[r2SCAN+rVV10 with HSE06 band edges] Ba2AsSe3Br in Pnma, Se vacancy, site 8d at 0.21 0.0 0.42 (remark: further charges may be stable): zero-phonon line energy E_ZPL for capture of an electron by the defect with charge +1 = 1.67 eV, lattice reorganization energy λ (e⁻ capture, initial q = +1) = 0.52 eV, avg. phonon energy (e⁻ capture at q = +1) = 19 meV, Huang–Rhys factor (lower bound) for electron capture in the +1 charge state = 27.7, classical activation energy for non-radiative electron capture by a centre of charge +1 = 0.63 eV, luminescence band maximum for radiative capture of an electron by the defect with charge +1 = 1.15 eV